Simulation summary

Q: What does r²SCAN give for orthorhombic HfTi2Ir (Immm, #71)?
A: The volume of the unit cell (Z = 2) is 136.9 Å³.

Q: What does r²SCAN give for tetragonal La2Ir3AgSn4 (P-4m2, #115)?
A: The volume of the unit cell (10 atoms) is 225.6 Å³.

Q: What does PBEsol give for monoclinic CoPtRu6Si8 (Pm, #6)?
A: The volume of the unit cell is 211.7 Å³, the number of formula units Z is 1 and the volume per atom is 13.23 Å³.

Q: What does r²SCAN+rVV10 give for Hf4ZnPb2 (I4/mmm)?
A: The volume of the unit cell (14 atoms) is 332.4 Å³.

Task: estimate the PET-OMat-S+D3(BJ) (machine-learned potential) result for monoclinic Y3H3I2ClBr3 (Cm, #8).
Answer: volume of the unit cell (24 atoms) 552.5 Å³

Q: What does PBEsol give for Sc9HfZr2 (Immm)?
A: The volume of the unit cell is 545.9 Å³ and the number of atoms in the cell is 24.

Task: estimate the r²SCAN result for YMgPdPt (F-43m).
Answer: volume of the unit cell (16 atoms) 300.2 Å³

Task: estimate the PET-OMAD-S (machine-learned potential) result for tetragonal Zr2MoGe2 (P4/mbm, #127).
Answer: volume of the unit cell 173.5 Å³, number of atoms in the cell 10 and volume per atom 17.35 Å³

Task: estimate the MACE-MPA-0 (machine-learned potential) result for hexagonal In3CuAl3Ge2 (P-62m, #189).
Answer: volume of the unit cell (9 atoms) 181.2 Å³

Task: estimate the r²SCAN result for Mg4Co (I4/m).
Answer: volume of the unit cell 183.6 Å³ and number of atoms in the cell 10

Q: What does PBE+D3(BJ) give for tetragonal CdSnO2 (P4mm, #99) (remark: doubtful)?
A: The volume of the unit cell (Z = 1) is 68.16 Å³.

Q: What does r²SCAN+rVV10 give for rhombohedral Na3NdBr6 (R-3, #148)?
A: The volume of the unit cell (hexagonal axes) is 935.4 Å³ and the number of formula units Z is 3.

Task: estimate the LDA result for cubic CdSe (Fm-3m, #225).
Answer: volume of the unit cell 171.9 Å³ and number of atoms in the cell 8

Q: What does PBE give for hexagonal MnRuP (P-62m, #189)?
A: The volume of the unit cell (Z = 3) is 118.8 Å³.

Task: estimate the PBEsol result for SrPd2Si2 (P4/nmm).
Answer: volume of the unit cell (Z = 2) 180.7 Å³

Task: estimate the r²SCAN result for tetragonal Cu3Au4Al (I4/mmm, #139).
Answer: volume of the unit cell (Z = 2) 237.0 Å³

Task: estimate the vdW-DF-cx result for rhombohedral As2S3 (R3c, #161).
Answer: volume of the unit cell (hexagonal axes) 736.8 Å³, number of formula units Z 6 and volume per atom 24.56 Å³

Task: estimate the PET-OMat-S+D3(BJ) (machine-learned potential) result for rhombohedral VTe2H (R3m, #160).
Answer: volume of the unit cell (hexagonal axes, 12 atoms) 208.9 Å³

Q: What does r²SCAN+rVV10 give for InGeI3 (Pnma)?
A: The volume of the unit cell (Z = 4) is 717.4 Å³ and the volume per atom is 35.87 Å³.

Task: estimate the PBE result for tetragonal CdAs2 (I4122, #98).
Answer: volume of the unit cell 319.4 Å³ and number of formula units Z 4

Q: What does r²SCAN+D4 give for orthorhombic BaEr2ZnO5 (Pnma, #62)?
A: The volume of the unit cell (36 atoms) is 481.0 Å³.

Task: estimate the SCAN+rVV10 result for monoclinic Pb2HgS2Br2 (C2/m, #12).
Answer: volume of the unit cell (Z = 2) 417.2 Å³

Task: estimate the LDA result for tetragonal PbSe2 (I4/mcm, #140).
Answer: volume of the unit cell 311.4 Å³ and number of formula units Z 4

Q: What does PBEsol give for ZnPbTi4N2 (P-6m2)?
A: The volume of the unit cell is 110.1 Å³ and the number of formula units Z is 1.

Task: estimate the PET-OMat-S (machine-learned potential) result for orthorhombic AuNi3 (Pmmm, #47).
Answer: volume of the unit cell 50.37 Å³ and number of atoms in the cell 4

Task: estimate the r²SCAN result for ZnSnAsP (I212121).
Answer: volume of the unit cell (Z = 4) 382.4 Å³

Task: estimate the PBEsol result for tetragonal PbSnTe2 (P4/mmm, #123).
Answer: volume of the unit cell 128.2 Å³ and number of atoms in the cell 4

Q: What does SG4 give for orthorhombic Ca2PtO4 (Cmmm, #65)?
A: The volume of the unit cell (Z = 2) is 200.5 Å³.

Q: What does r²SCAN give for AuSb (P63/mmc)?
A: The volume of the unit cell (Z = 2) is 94.74 Å³.

Q: What does r²SCAN+U give for monoclinic Li3MnFe2F12 (P21/c, #14)?
A: The volume of the unit cell is 392.4 Å³ and the number of formula units Z is 2.

Task: estimate the PET-OMat-S (machine-learned potential) result for orthorhombic Na3InP2 (Ibam, #72).
Answer: volume of the unit cell 613.7 Å³ and number of atoms in the cell 24

Task: estimate the PET-MAD-S 1.6 (machine-learned potential) result for tetragonal MgHgS2 (P-4m2, #115).
Answer: volume of the unit cell 97.34 Å³, number of formula units Z 1 and volume per atom 24.34 Å³